Computed values

hexagonal CaGaSn [P6₃/mmc] / HSE06 with spin–orbit coupling / undoped Seebeck coefficient (a, 300 K): -13 μV/K / undoped Seebeck coefficient (a, 600 K): -29 μV/K / undoped Seebeck coefficient (a, 900 K): -41 μV/K / undoped Seebeck coefficient (c, 900 K): -23 μV/K
NiP [Pbca] / HSE06 with spin–orbit coupling / undoped Seebeck coefficient (300 K): -2 μV/K / undoped Seebeck coefficient (600 K): -4 μV/K / undoped Seebeck coefficient (900 K): -5 μV/K